Formula, Space group, Theory, Refractive index at long wavelengths, Electronic permittivity, Refractive index at 589 nm, Birefringence at long wavelengths, Birefringence at 589 nm, Abbe number
KMg(NH)(NH₂), No. 62, r2SCAN shifted to the HSE06 gap, 1.67, 2.80, 1.71, 0.024, 0.033, 23